First-principles data

Q: What does r2SCAN+D3(BJ) give for TiSnSe2Te2 (Pm, no. 6)?
A: The volume of the conventional unit cell is 165.3 Å³, the number of atoms in the cell is 6 and the volume per atom is 27.54 Å³.

Task: estimate the PET-OMat-S (machine-learned potential) result for CrPt2 (Immm, no. 71) (remark: not the ground state).
Answer: volume of the conventional unit cell (6 atoms) 86.88 Å³

Task: estimate the r²SCAN result for Hf3PdPt2Zn2Al (Amm2, no. 38).
Answer: volume of the conventional unit cell 307.4 Å³ and number of formula units Z 2

Q: What does r2SCAN+rVV10 give for Tl3Pb2NpS6 (C2/m)?
A: The volume of the conventional unit cell (24 atoms) is 649.4 Å³.

Q: What does r2SCAN+rVV10 give for KIrS2 (R-3m)?
A: The volume of the conventional unit cell (hexagonal axes) is 235.9 Å³, the number of atoms in the cell is 12 and the volume per atom is 19.66 Å³.

Q: What does GGA-PBEsol give for fluorite-type PtGa2 (Fm-3m)?
A: The volume of the conventional unit cell is 207.5 Å³, the number of formula units Z is 4 and the volume per atom is 17.29 Å³.

Q: What does SevenNet-l3i5+D3(BJ) (machine-learned potential) give for lead aluminate (PbAl2O4) (P21/m, no. 11)?
A: The volume of the conventional unit cell is 163.9 Å³ and the number of formula units Z is 2.

Q: What does GGA-PBEsol give for B3PAsSb (P3m1, no. 156)?
A: The volume of the conventional unit cell (Z = 1) is 85.98 Å³.

Task: estimate the r2SCAN+rVV10 result for In2SnSe (R3m, no. 160).
Answer: volume of the conventional unit cell (hexagonal axes, Z = 3) 398.2 Å³

Task: estimate the GGA-PBE result for Co4Cu7Si (P-43m, no. 215).
Answer: volume of the conventional unit cell (Z = 1) 165.4 Å³

Q: What does r2SCAN+rVV10 give for Li2Ba2AgAsTe2 (P3m1)?
A: The volume of the conventional unit cell is 235.0 Å³ and the number of formula units Z is 1.

Task: estimate the MACE-MPA-0 (machine-learned potential) result for TaGeSi (I4mm, no. 107).
Answer: volume of the conventional unit cell 92.90 Å³ and number of formula units Z 2